(001) Mg7Sn surface (I4/mmm), outermost layer 2 Mg, subsurface 2 Mg and MgSn by r²SCAN → E_vac − EF 3.79 eV
GeIrF8 (Pc) by r²SCAN+rVV10 → density 5.77 g cm⁻³, decomposition energy (negative if stable) 3 meV/atom, cohesive energy per atom 3.96 eV atom⁻¹
CaTiBr5 (C2/c) by r²SCAN+D3(BJ) (remark: doubtful) → conduction-band effective mass 2.47 m0
CdHgSeTe (R3m), +3% biaxial strain parallel to (0001), zero out-of-plane strain by Stillinger-Weber (force field) (remark: without LO-TO splitting) → ω_max(Γ) 226 cm^-1
Ba3Sb2O6 (C2/m) by r²SCAN → hole eff. mass (3° from a) 0.29 m0, mh* along b 0.60 m0, hole effective mass at 3° from the c* axis 5.7 m0
Y2ZrP3 (I4/mmm), biaxially strained by -1% in the (001) plane by PBEsol (remark: without LO-TO splitting) → ω_max(Γ) 337 cm^-1
C21H15NS (P-1) by r²SCAN+rVV10 shifted to the HSE06 gap → principal index of refraction at λ = 589 nm with vibration direction 27° from c 1.69, refractive index at 589 nm in a direction 33° from the a axis 2.18, refractive index at 589 nm for light polarized at 47° to b 2.35
Rb2LaMg3F12 (R-3m) by r²SCAN → calculated VBM-to-CBM gap of the insulating spin channel 7.22 eV